We ran Boltzmann equation in the hybrid HSE06 on BaMg3GeN4 [P-1] (temperature: 300) and found that its mean lattice thermal conductivity in HSE06 at 300 K is 4.2 W/(m K), its lattice thermal conductivity in its worst direction at 300 K by the Boltzmann equation in HSE06 is 3.67 W/(m K), its ratio of the best direction's lattice thermal conductivity to the worst's at 300 K by the Boltzmann equation in HSE06 is 1.38, its mean width of the phonons, as a share of their frequency, at 300 K by the Boltzmann equation in HSE06 is 1.30 % and its share of the lattice thermal conductivity that is tunnelling between modes at 300 K by the Boltzmann equation in HSE06 is 11.77 %.
When Cd2ZnTe2Se [Cm, #8] (temperature: 300) is calculated with Boltzmann equation in the hybrid HSE06, the mean lattice thermal conductivity in HSE06 at 300 K is 5.53 W/(m K), the lattice thermal conductivity in its worst direction at 300 K by the Boltzmann equation in HSE06 is 5.10 W/(m K), the ratio of the best direction's lattice thermal conductivity to the worst's at 300 K by the Boltzmann equation in HSE06 is 1.14, the mean width of the phonons, as a share of their frequency, at 300 K by the Boltzmann equation in HSE06 is 1.78 % and the share of the lattice thermal conductivity that is tunnelling between modes at 300 K by the Boltzmann equation in HSE06 is 1.24 %.
We ran Boltzmann equation in the hybrid HSE06 on Ga2OF4 [P-1, #2] (temperature: 300) and found that its mean lattice thermal conductivity in HSE06 at 300 K is 1.86 W/(m K), its lattice thermal conductivity in its worst direction at 300 K by the Boltzmann equation in HSE06 is 1.20 W/(m K), its ratio of the best direction's lattice thermal conductivity to the worst's at 300 K by the Boltzmann equation in HSE06 is 2.34, its mean width of the phonons, as a share of their frequency, in HSE06 at 300 K is 6.9 % and its share of the lattice thermal conductivity that is tunnelling between modes at 300 K by the Boltzmann equation in HSE06 is 35.00 %.